Q: What does DFT (PBEsol) give for tetragonal Br1 P1 Sr1 (space group #107)?
A: The unit cell volume (Z = 2) is 181.4 Å³.

Task: estimate the TM result for tetragonal Cd1 La2 Mg1 (space group #123).
Answer: unit cell volume (4 atoms) 118.9 Å³ and volume per atom 29.72 Å³

Task: estimate the DFT (PBEsol) result for titanium dioxide-II (space group #60).
Answer: unit cell volume (Z = 4) 121.8 Å³

Q: What does PET-OMat-S (machine-learned potential) give for trigonal Hg2 Mg1 S1 Se2 (space group #156)?
A: The unit cell volume is 134.9 Å³ and the number of atoms in the cell is 6.

Task: estimate the SCAN result for TiSiO4 (space group F-43m).
Answer: cell volume (24 atoms) 494.0 Å³

Task: estimate the r2SCAN meta-GGA result for Sn2Pb7Si (space group Cm).
Answer: volume of the unit cell (20 atoms) 759.6 Å³ and volume per atom 37.98 Å³

Q: What does HSE06 hybrid DFT give for monoclinic Mg3 S1 Se1 Sn1 Te2 (space group #8)?
A: The cell volume V (16 atoms) is 393.4 Å³.

Task: estimate the MACE-MPA-0 (machine-learned potential) result for Ta2NbN3 (space group R32).
Answer: unit cell volume (hexagonal axes) 196.4 Å³, number of atoms in the cell 18 and volume per atom 10.91 Å³